According to r2SCAN, SrRh2As2 (P4/nmm) has a nearest neighbours (Rh–As) of 2.47 Å and a nearest neighbours (Sr–As) of 3.25 Å.
At the r2SCAN level, Ti2Co2Ir2ZnIn (P-4m2) shows a states at the Fermi level per eV per atom of its element (Ti 3d) of 0.41, a states at the Fermi level per eV per atom of its element (Co 3d) of 0.25, a states at the Fermi level per eV per atom of its element (Ir 5d) of 0.23, a states at the Fermi level per eV per atom of its element (Zn 3d) of 0.011, a states at the Fermi level per eV per atom of its element (In 5s) of 0.020 and a states at the Fermi level per eV per atom of its element (In 5p) of 0.16.
At the r²SCAN shifted to the HSE06 gap level, K3Cu3P2 (R-3m) shows a refractive index at 589 nm (across c) of 3.60 and a refractive index at 589 nm (along c) of 2.70.
According to r2SCAN, Sr3Ca3Pd4 (Amm2) has a unscreened plasma energy of free electrons of 2.15 eV, a least unscreened plasma energy over polarisations of 1.83 eV, a lowest plasmon of 7.08 eV, a plasmonic quality −ε1/ε2 at 633 nm of 0.52, a sunlight absorbed by an opaque piece of 42 % and a daylight through a 10 nm film of 40 %.
At the a hydrogen-like model (on r²SCAN+rVV10's band mass) level, Be substituting for Al in Al2GeTe (I-42d) (remark: a hydrogen-like estimate) shows a defect's deepest level, from the nearer band edge of 0.04 eV and a defect's acceptor level, above the valence-band top of 0.04 eV.
At the r2SCAN level, the (120) surface of Na3GaB4O9 (P21/m) (ending in O over O, Na and B) shows a surface energy of 1.0 J/m².
At the PBEsol level, In6NbSbTe4 (C2/m) shows a bulk modulus of 43 GPa.
According to HSE06, the (100) surface of ZrTi3Ge2 (I4mm) (7.4 Å film) has a calculated band gap of 0.0 eV.
According to r²SCAN+rVV10, PuC10O2N2H10Cl4 (P-1) has an elastic constant (C11) of 25.2 GPa, an elastic constant (C12) of 18.0 GPa, an elastic constant (C13) of 16.6 GPa, an elastic constant (C22) of 35.0 GPa, an elastic constant (C23) of 21.5 GPa and an elastic constant (C33) of 22.9 GPa.
At the r²SCAN-L level, orthorhombic potassium thioantimonate shows an energy of formation of -1.0 eV per atom.
At the r²SCAN+rVV10 level, K2U2SnTe6 (C2/m) shows an electron mass (along a) of 0.98 m_e.
According to r2SCAN, HgS2O7 (P21/c) has an electron mass (at 4° from the normal to the ab plane) of 0.94 m_e, an electron mass (at 4° from a) of 1.1 m_e and an electron mass (along b) of 1.2 m_e.
At the r2SCAN level, BiTiGeO6 (P-31c) shows an interband ε2 (0.5 eV) of 0.81, an interband ε2 (0.75 eV) of 0.13, an interband ε2 (1 eV) of 0.46, an interband ε2 (1.25 eV) of 2.0, an interband ε2 (1.5 eV) of 1.9 and an interband ε2 (2 eV) of 3.1.
According to r2SCAN, the Bi3O5(310) surface (C2/m) (outermost layer BiO, subsurface Bi) has a work function of 3.7 eV.
At the r²SCAN with HSE06 band edges level, a Ti3Ga/InAlAs2(001) Schottky junction (remark: this method failed its lab check) shows an electron barrier of 0.32 eV and a hole barrier of 1.04 eV.
At the r2SCAN level, Cs2Y2MgCdSe6 (Amm2) shows a lowest optical phonon at the zone centre (negative if imaginary) of 35.74 cm⁻¹, a mean electronic relative permittivity of 4.721 and a long-wavelength refractive index (mean over directions) of 2.173.
According to r²SCAN+rVV10, Cs2Te (Pnma) has a highest phonon frequency of 112 cm-1, a highest longitudinal phonon frequency at gamma of 112 cm-1, a mean phonon frequency of 55 cm-1, a Debye temperature of the mean phonon frequency of 106 K, a widest phonon gap of 0 cm-1 and a zero point energy of 10.3 meV/atom.
At the r²SCAN+rVV10 level, scheelite-type hafnium germanate shows a shear modulus of 106 GPa and a Young's modulus of 278 GPa.
At the r2SCAN level, LaAlWO6 (P312) (remark: signs depend on the cell's orientation) shows a Pockels coefficient (r22) of 6.08 pm/V and a Pockels coefficient (r41) of -0.22 pm/V.
At the r2SCAN level, the Ag2BiO3(101) surface (Pnn2) shows a surface energy of 0.6 J/m².
At the r²SCAN with HSE06 band edges level, interstitial Ta in fergusonite terbium tantalate (at the allowed chemical potentials that minimize its formation energy) (remark: further charges may be stable) shows a formation energy with Fermi level at valence band top (charge -1) of 9.70 eV.
According to r2SCAN, the Sr3Co(CN)3(0001) surface (P63/m) (outermost layer Sr3Co(CN)3, subsurface Sr3Co(CN)3) has an outer atoms move out from slab middle (Sr) of -0.09 Å, an outer atoms move out from slab middle (Co) of -0.12 Å, an outer atoms move out from slab middle (C) of 0.05 Å and an outer atoms move out from slab middle (N) of 0.03 Å.
According to r²SCAN+rVV10, BaAs (P-6m2) has a bulk modulus of 36 GPa.
At the r2SCAN level, Li5AgCl6 (C2/m) shows a mean electron mass of 0.61 electron masses.